Within r2SCAN, P_Si at the TaSi₂(10-10)/Si(001) interface (1.12×10¹⁴/cm²) (remark: an idealized interface; this method failed its lab check) is found to have an electron SBH of 0.43 eV and a SBH for holes of 0.35 eV. beryllium zinc oxide (BeZn₂O₃) (space group Imm2) was studied in r2SCAN, where its formation enthalpy equals -2.02 eV per atom. TmMnGe (space group Pnma) was studied in r2SCAN, where its bulk modulus equals 87 GPa. Nb2Ni3Cu (space group P63/mmc) was studied in r2SCAN, where its imaginary part of the interband dielectric function at 3 eV equals 18 and its imaginary part of the interband dielectric function at 5 eV equals 8.4.